compound	symmetry	method	result
CsCe2CuSeS3	Cmcm	r²SCAN+rVV10	hole effective mass along [100] 29 m0
Ca2AuN	R-3m	r2SCAN	effective mass of holes in the a–b plane 4.9 m0; effective hole mass along the crystallographic c axis 34 m0
Ca3MgSe4	P4/mmm	r²SCAN+rVV10	effective mass of holes in the a–b plane 0.76 m0; effective hole mass along the crystallographic c axis 0.93 m0
tetragonal LiAgCl<sub>2</sub>	No. 122	r2SCAN	effective mass of holes in the a–b plane 5.3 m0; effective hole mass along the crystallographic c axis 3.4 m0
orthorhombic C<sub>22</sub>H<sub>26</sub>O<sub>6</sub>S	No. 38	r²SCAN+rVV10	effective hole mass along the crystallographic c axis 1.6 m0
ScGeMoO6	P42nm	r²SCAN+U	effective mass of holes in the a–b plane 9.0 m0; effective hole mass along the crystallographic c axis 4.3 m0
CaTm2S4	Pnma	r2SCAN	effective hole mass along the crystallographic c axis 0.36 m0; hole effective mass along [100] 1.6 m0; m*<sub>h</sub>,b 2.8 m0
monoclinic Sr<sub>3</sub>Fe<sub>2</sub>MoO<sub>9</sub>	No. 12	r²SCAN+U	m*<sub>h</sub>,b 0.72 m0; effective hole mass along a direction tilted 2° from the c axis 1.8 m0; hole effective mass at 2° from the a* axis 7.3 m0
rhombohedral Y<sub>3</sub>In<sub>3</sub>HfSe<sub>8</sub>	No. 166	r²SCAN+rVV10	effective mass of holes in the a–b plane 0.44 m0; effective hole mass along the crystallographic c axis 0.13 m0
LaGdCu2O2Te2	P4mm	r2SCAN	effective mass of holes in the a–b plane 0.42 m0; effective hole mass along the crystallographic c axis 2.2 m0
hexagonal zirconium diselenide	No. 186	r²SCAN+rVV10	effective mass of holes in the a–b plane 0.74 m0; effective hole mass along the crystallographic c axis 0.38 m0
monoclinic PbInSe<sub>2</sub>Br	No. 11	r²SCAN+rVV10	m*<sub>h</sub>,b 0.17 m0; m* of holes at 14° from the normal to (001) 4.0 m0; valence-band hole effective mass at an angle of 14° to a 5.2 m0
monoclinic NaAlGe<sub>2</sub>O<sub>6</sub>	No. 15	r2SCAN	valence-band hole effective mass at an angle of 4° to a 2.2 m0; m*<sub>h</sub>,b 9.4 m0; m* of holes at 4° from the normal to (001) 12 m0
monoclinic PbHSe	No. 14	r²SCAN+rVV10	m*<sub>h</sub>,b 0.16 m0; effective hole mass along the crystallographic c axis 0.16 m0
KHIBr	Pm	r²SCAN+rVV10	m*<sub>h</sub> (∥ [101]) 0.33 m0; m*<sub>h</sub>,b 3.7 m0; effective hole mass 21° away from the [10−1] direction 9.5 m0
monoclinic phospham	No. 13	r2SCAN	effective hole mass along a direction tilted 2° from the c axis 1.4 m0; hole effective mass at 2° from the a* axis 16 m0; m*<sub>h</sub>,b 21 m0
tetragonal Fr<sub>2</sub>NiO<sub>2</sub>	No. 139	r²SCAN+U+rVV10	effective mass of holes in the a–b plane 16 m0; effective hole mass along the crystallographic c axis 12 m0
monoclinic CsLaCdO<sub>3</sub>	No. 11	r2SCAN	hole effective mass at 15° from the a* axis 2.8 m0; m*<sub>h</sub>,b 7.2 m0; effective hole mass along a direction tilted 15° from the c axis 13 m0
LaBiOS2	P4/nmm	r²SCAN+rVV10	effective mass of holes in the a–b plane 0.16 m0; effective hole mass along the crystallographic c axis 8.6 m0
monoclinic Ba<sub>2</sub>CoRuO<sub>6</sub>	No. 8	r²SCAN+U	hole effective mass along [100] 4.4 m0; m*<sub>h</sub>,b 8.0 m0
monoclinic AcPO<sub>4</sub>	No. 14	r2SCAN	m*<sub>h</sub>,b 3.2 m0; m* of holes at 7° from the normal to (001) 4.9 m0; valence-band hole effective mass at an angle of 7° to a 6.6 m0
monoclinic NaCa<sub>4</sub>F<sub>10</sub>	No. 12	r2SCAN	effective hole mass 29° away from the [10−1] direction 1.1 m0; m*<sub>h</sub>,b 7.4 m0; effective hole mass 15° away from the [101] direction 9.7 m0
monoclinic RuC<sub>4</sub>O<sub>4</sub>I<sub>2</sub>	No. 15	r²SCAN+rVV10	effective hole mass 7° away from the [10−1] direction 2.2 m0; effective hole mass 24° away from the [101] direction 26 m0; m*<sub>h</sub>,b 44 m0
monoclinic Li<sub>3</sub>La<sub>2</sub>PuSe<sub>6</sub>	No. 12	r²SCAN+rVV10	effective hole mass along the crystallographic c axis 22 m0; hole effective mass perpendicular to the bc plane 47 m0